Q: What does r2SCAN+rVV10 give for CsRbHfCl6 (space group P-31c)?
A: The abs(CQ) for Rb is 8.18 MHz, the highest ν_NQR(Rb) is 4.09 MHz, the electric field gradient (EFG) Vzz at hafnium nuclei is 1.03 ×10²¹ V/m², the Hf quadrupolar asymmetry parameter ηQ is 0.00, the abs(CQ) for Hf is 83.7 MHz and the highest ν_NQR(Hf) is 17.9 MHz.

Task: estimate the r2SCAN result for Ir2NiGa (space group P4/mmm).
Answer: abs(CQ) for Ga 7.33 MHz and highest ν_NQR(Ga) 3.66 MHz